First-principles data

Within DFT (r2SCAN), tripotassium hexafluorocuprate (No. 14) (remark: the magnetic order is undecided) is found to have a total spin moment of 0.00 μB per formula unit.

Within hybrid DFT (HSE06), Mn6Bi3Se2S (No. 12) (remark: not the ground state) is found to have a total spin moment of 27.87 μB per formula unit.

Within DFT (r2SCAN), Cr4InGaN2 (No. 187) is found to have a total spin moment of 0.00 μB per formula unit.

Na2CeSnBr8 (No. 10) was studied in r²SCAN+rVV10, where its total spin moment equals 0.79 μB per formula unit.

In4WO5 (No. 87) was studied in r²SCAN+rVV10, where its total spin moment equals 0.00 μB per formula unit.

RbSbS2 (R-3m) was studied in DFT (r2SCAN), where its total spin moment equals 0.00 μB per formula unit.

LiYH4 (No. 13) was studied in DFT (r2SCAN), where its total spin moment equals 0.00 μB per formula unit.

CsMnFe2F9 (No. 65) was studied in DFT (r2SCAN), where its total spin moment equals 5.00 μB per formula unit.

Within r²SCAN+D4, Bi3S4 (No. 166) is found to have a total spin moment of 0.00 μB per formula unit.

Within DFT (r2SCAN), KPtTlH6 (No. 216) is found to have a total spin moment of 0.00 μB per formula unit.

cubic SrRuO3 (Pm-3m) was studied in DFT (PBE) (remark: not the ground state), where its total spin moment equals 2.08 μB per formula unit.

Within DFT-LDA, Fe6Sc2N (No. 123) (remark: another spin order may be lower) is found to have a total spin moment of 9.33 μB per formula unit.

FrKN4 (No. 141) was studied in DFT (r2SCAN), where its total spin moment equals 1.6 μB per formula unit.

Within DFT (r2SCAN), CaMnO2 (No. 122) is found to have a total spin moment of 0.00 μB per formula unit.

Hf6Sb2N (P21212) was studied in DFT (r2SCAN), where its total spin moment equals 0.00 μB per formula unit.

Within hybrid DFT (HSE06), AgCNTe (No. 160) is found to have a total spin moment of 0.00 μB per formula unit.

Within DFT (r2SCAN), MnBPb (No. 11) (remark: another spin order may be lower) is found to have a total spin moment of 3.71 μB per formula unit.

TaTcSb (F-43m) was studied in DFT (r2SCAN), where its total spin moment equals 0.00 μB per formula unit.

Within r²SCAN+rVV10, Cs4PtCO3 (No. 8) is found to have a total spin moment of 0.00 μB per formula unit.

ScPdSi (No. 62) was studied in DFT (r2SCAN), where its total spin moment equals 0.00 μB per formula unit.

Within DFT (PBE), cherepanovite (rhodium monoarsenide) is found to have a total spin moment of 0.00 μB per formula unit.

Nd8(CN2)3N6 (No. 11) was studied in hybrid DFT (HSE06) (remark: 4f moments left out), where its total spin moment equals 0.00 μB per formula unit.

Within rev-vdW-DF2, Co3Fe (No. 221) is found to have a total spin moment of 7.27 μB per formula unit.

Within DFT (r2SCAN), scheelite-type YVO4 (I41/a) is found to have a total spin moment of 0.00 μB per formula unit.

Within r²SCAN+U, K3Cu2FeCl9 (No. 164) is found to have a total spin moment of 4.00 μB per formula unit.

Within r²SCAN+rVV10, KYPdCl6 (P312) is found to have a total spin moment of 0.00 μB per formula unit.

chromium dichloride (No. 4) was studied in DFT-LDA, where its total spin moment equals 0.00 μB per formula unit.

CrAs (F-43m) was studied in r²SCAN+rVV10, where its total spin moment equals 3.0 μB per formula unit.

Within vdW-DF, MgCu2ZnO4 (Pm) is found to have a total spin moment of 0.21 μB per formula unit.

Within r²SCAN+rVV10, stannous telluride (No. 194) is found to have a total spin moment of 0.00 μB per formula unit.

AuSn3Se2 (No. 139) was studied in r²SCAN+rVV10, where its total spin moment equals 0.00 μB per formula unit.

Within vdW-DF-cx, LiSmS2 (No. 166) (remark: 4f moments left out) is found to have a total spin moment of 0.00 μB per formula unit.